r2SCAN predicts that AgIn8Bi2 (space group C2/m) has a distance to the convex hull of 78 meV atom⁻¹, a cohesive energy of the solid of 2.39 eV atom⁻¹, a DOS at the Fermi level of 0.43 per eV per atom, a band-structure Sommerfeld coefficient γ_band of 11.1 mJ/(mol K²), a volumetric mass density of 7.91 g/cm3 and a DFT+SOC formation energy of 0.031 eV atom⁻¹. r2SCAN predicts that Sc3Co2 (space group P-3m1) has a distance to the convex hull of 153 meV atom⁻¹, a cohesive energy of the solid of 4.39 eV atom⁻¹, a DOS at the Fermi level of 0.65 per eV per atom, a band-structure Sommerfeld coefficient γ_band of 7.60 mJ/(mol K²) and a volumetric mass density of 4.70 g/cm3. r2SCAN predicts that CaGeSi (space group R-3m) has a distance to the convex hull of 10 meV atom⁻¹, a cohesive energy of the solid of 4.04 eV atom⁻¹, a DOS at the Fermi level of 0.15 per eV per atom, a band-structure Sommerfeld coefficient γ_band of 1.08 mJ/(mol K²) and a volumetric mass density of 3.47 g/cm3. r2SCAN gives Ba2Zn3 (space group Cmce) a distance to the convex hull of 62 meV atom⁻¹, a cohesive energy of the solid of 1.85 eV atom⁻¹, a DOS at the Fermi level of 0.75 per eV per atom, a band-structure Sommerfeld coefficient γ_band of 8.85 mJ/(mol K²) and a volumetric mass density of 5.55 g/cm3. r2SCAN gives ordered Hf0.5Zr2.5In (space group Pbam) a distance to the convex hull of 3 meV atom⁻¹, a cohesive energy of the solid of 5.23 eV atom⁻¹, a DOS at the Fermi level of 0.71 per eV per atom, a band-structure Sommerfeld coefficient γ_band of 6.64 mJ/(mol K²), a volumetric mass density of 8.10 g/cm3 and a DFT+SOC formation energy of -0.279 eV atom⁻¹. r2SCAN gives HfMnAs2 (space group P-3m1) a distance to the convex hull of 31 meV atom⁻¹, a cohesive energy of the solid of 4.64 eV atom⁻¹, a DOS at the Fermi level of 0.27 per eV per atom, a band-structure Sommerfeld coefficient γ_band of 2.56 mJ/(mol K²), a volumetric mass density of 8.38 g/cm3 and a DFT+SOC formation energy of -0.801 eV atom⁻¹. r2SCAN gives HfNbPd (space group P4/nmm) a distance to the convex hull of 15 meV atom⁻¹, a cohesive energy of the solid of 6.07 eV atom⁻¹, a DOS at the Fermi level of 0.72 per eV per atom, a band-structure Sommerfeld coefficient γ_band of 5.10 mJ/(mol K²), a volumetric mass density of 11.55 g/cm3 and a DFT+SOC formation energy of -0.444 eV atom⁻¹. r2SCAN+rVV10 predicts that Mn2TeSe3 (space group P-3m1) has a distance to the convex hull of 44 meV atom⁻¹, a cohesive energy of the solid of 3.53 eV atom⁻¹, a DOS at the Fermi level of 0.35 per eV per atom, a band-structure Sommerfeld coefficient γ_band of 4.98 mJ/(mol K²), a volumetric mass density of 5.92 g/cm3 and a DFT+SOC formation energy of -0.611 eV atom⁻¹. r2SCAN gives ScGa7 (space group Fm-3m) a distance to the convex hull of 120 meV atom⁻¹, a cohesive energy of the solid of 3.12 eV atom⁻¹, a DOS at the Fermi level of 0.53 per eV per atom, a band-structure Sommerfeld coefficient γ_band of 10.08 mJ/(mol K²) and a volumetric mass density of 6.30 g/cm3. r2SCAN gives LaPt2Zn4 (space group P42/mnm) a distance to the convex hull of 0.0 meV atom⁻¹, a cohesive energy of the solid of 3.77 eV atom⁻¹, a DOS at the Fermi level of 0.40 per eV per atom, a band-structure Sommerfeld coefficient γ_band of 6.58 mJ/(mol K²), a volumetric mass density of 10.67 g/cm3 and a DFT+SOC formation energy of -0.722 eV atom⁻¹. r2SCAN+rVV10 predicts that K2CuCrS4 (space group Fddd) has a distance to the convex hull of 44 meV atom⁻¹, a cohesive energy of the solid of 3.73 eV atom⁻¹, a DOS at the Fermi level of 0.45 per eV per atom, a band-structure Sommerfeld coefficient γ_band of 8.48 mJ/(mol K²) and a volumetric mass density of 2.84 g/cm3. r2SCAN predicts that GaHfTe (space group P4/nmm) has a distance to the convex hull of 120 meV atom⁻¹, a cohesive energy of the solid of 4.45 eV atom⁻¹, a DOS at the Fermi level of 0.43 per eV per atom, a band-structure Sommerfeld coefficient γ_band of 3.00 mJ/(mol K²), a volumetric mass density of 9.70 g/cm3 and a DFT+SOC formation energy of -0.623 eV atom⁻¹.